Computed values

| Compound | Space group | System | Theory | Remark | Result |
|---|---|---|---|---|---|
| Sn$_3$PdIr$_2$La$_3$ | P$\bar{6}$2m | - | r2SCAN | - | La 5d contribution to N(E$_F$) in states per eV per La atom 0.42; La 4f contribution to N(E$_F$) in states per eV per La atom 0.065; Ir 5d contribution to N(E$_F$) in states per eV per Ir atom 0.41; Pd 4d contribution to N(E$_F$) in states per eV per Pd atom 0.10; Sn 5s contribution to N(E$_F$) in states per eV per Sn atom 0.021; Sn 5p contribution to N(E$_F$) in states per eV per Sn atom 0.30 |
| Y$_6$C$_3$Se$_2$S | C2/m | (001) biaxial strain, ε = +0.5% | r2SCAN+D3(BJ)-ATM | - | E$_{strain}$ 0.708 meV/atom; mean biaxial stress (tension positive) 1.160 GPa |
| Al$_3$Sc$_4$Ge | Pmm2 | - | r2SCAN | - | volume per atom 20.6 Å³/atom |
| HfTl$_2$I$_2$Br$_4$ | C2/m | - | r2SCAN+rVV10 | - | nearest-neighbour bond length d(Hf–Br) 2.60 angstrom; nearest-neighbour bond length d(Hf–I) 2.86 angstrom; nearest-neighbour bond length d(Tl–Br) 3.43 angstrom |
| W$_3$V$_8$Nb | P3m1 | - | r2SCAN | - | D(E$_F$) with spin-orbit interaction 0.55 per eV per atom; E$_{coh}$ (SOC) 5.56 eV/atom |
| Zr6FeAl2 on 4H-SiC(0001) | - | - | r2SCAN | - | specific interfacial energy 1.34 J/m2 |
| HgMgSe$_2$ | I$\bar{4}$2d | - | r2SCAN+rVV10 | - | electron DOS effective mass 0.14 m₀; CB effective density of states at 300 K 1.3e+18 cm^-3; E$_{CB2}$ − E$_{CB1}$ 1.93 eV; m$_h$* 1.0 m₀; hole density-of-states effective mass 1.7 m₀; VB effective density of states at 300 K 5.6e+19 cm^-3 |
| TaCa$_2$N$_3$ | Cmc2$_1$ | absolute temperature 600 K | r2SCAN | - | median phonon mean free path for heat conduction 39 nm; median group velocity v$_g$ of the heat carriers 3.3 km/s; thermal-conductivity-weighted median phonon lifetime 12 ps |
| Ti$_3$HfO$_8$ | P$\bar{1}$ | electrons as charge carriers | r2SCAN with spin–orbit coupling | The electrons are so heavy that they may hop rather than move in bands, which the calculation assumes | maximum power factor divided by relaxation time at 300 K 10 ×10¹⁰ W/(m K² s); maximum power factor divided by relaxation time at 600 K 16 ×10¹⁰ W/(m K² s); maximum power factor divided by relaxation time at 900 K 16 ×10¹⁰ W/(m K² s) |
| orthorhombic GaAgS$_2$ | - | (100) slab, S termination above Ag, from the bulk band edges | HSE06 | - | surface electron affinity 4.40 eV |
| AgTe$_2$ | C2/m | - | r2SCAN+rVV10 | - | volume per atom 27.2 Å³/atom |
| Rb3La3PaSe8 | R-3m | - | r2SCAN+rVV10 | - | incompressibility 31 GPa |
| Zn$_2$AuMg$_8$ | C2/m | - | r2SCAN | - | density of electronic states at ε$_F$ 0.29 per eV per atom |
| amorphous Zn67W20Ge13 oxide | - | - | r2SCAN+rVV10 | a learned potential made the glass | ρ 5.78 g/cm3 |
| SnCd$_{30}$Se$_{21}$S$_{11}$ | Cm | - | r2SCAN | - | incompressibility 49 GPa |
| Ir$_3$MnLa$_2$Si$_4$ | P$\bar{4}$m2 | - | r2SCAN | - | mean Bader effective charge Q$_B$ of La 1.59 e; mean Bader effective charge Q$_B$ of Mn 0.50 e; mean Bader effective charge Q$_B$ of Ir -1.86 e; mean Bader effective charge Q$_B$ of Si 0.48 e |